1. monoclinic In2Ag2Te3S [No. 5], Tb dopant on an Ag site: r²SCAN+rVV10 with HSE06 band edges (remark: further charges may be stable; 4f levels left out) transition level ε(+2/+1) measured from the VBM 1.02 eV, transition level ε(+2/+1) measured down from the CBM 0.04 eV, transition level ε(+1/0) measured from the VBM 1.05 eV, donor ionization energy (+1/0) 0.01 eV